DFT results

r²SCAN+rVV10, harmonic predicts that Ni7SbAs2 in I4/mmm has a min. cell-doubling phonon freq. (r2SCAN, imaginary as negative) of 49 cm⁻¹, a highest optical phonon frequency at the Gamma point calculated with r2SCAN without LO/TO splitting of 290 cm⁻¹, a frequency of the lowest-lying optic mode at the Brillouin-zone centre (r²SCAN, imaginary taken as negative) of 96 cm⁻¹, a mean vibrational frequency from the r²SCAN functional of 180 cm⁻¹, a zero-point energy (ZPE) calculated with r2SCAN of 33.5 meV per atom and an ω_upper/ω_lower of the lowest phonon gap (r2SCAN, 1 if none) of 1.05.